Calculated properties

Task: estimate the r²SCAN result for In2MgCu2S5 [#8].
Answer: average electronic dielectric constant 7.35

Q: What does r²SCAN give for Cu2InGaS4 [I-42m]?
A: The average electronic dielectric constant is 7.91.